{"formula": "Ca2H2Te", "sg": "I4/mmm", "xc": "r2SCAN meta-GGA", "magnetic moment [μB/formula unit]": 0.00}